compound; symmetry; case; theory; result
Y3Cu4P4O2; I4/mmm; -; DFT-r2SCAN; "Y 4d contribution to N(E_F) in states per eV per Y atom 0.085; Cu 3d contribution to N(E_F) in states per eV per Cu atom 0.12; P 3p contribution to N(E_F) in states per eV per P atom 0.30; O 2p contribution to N(E_F) in states per eV per O atom 0.026"
TaWMo2; Imm2; -; DFT-r2SCAN; "L* (CIELAB colour) 80; CIELAB a* 1; b* value 1; C* (CIELAB color) 1"
2H-YCuO2; P63/mmc; -4.5% biaxial strain in the (0001) plane, other dimensions held; DFT-r2SCAN; calculated E_g (direct) 3.039 eV
HI3O8; P21/c; -; r2SCAN+rVV10; "Pugh's ductility index (B/G) 1.46; longitudinal sound velocity 3.47 km/s; transverse sound velocity 2.07 km/s; Debye-averaged speed of sound 2.29 km/s; Debye temperature θ_D 288 K; minimum lattice thermal conductivity 0.75 W/(m·K)"